Computed values

Task: estimate the r2SCAN+rVV10 result for C$_8$H$_{10}$ClNO$_3$ (space group P$\bar{1}$).
Answer: bulk modulus B$_0$ 20 GPa

Task: estimate the r²SCAN result for BaTi$_5$O$_{11}$ (space group P2$_1$/c).
Answer: effective mass of electrons 3.30 m0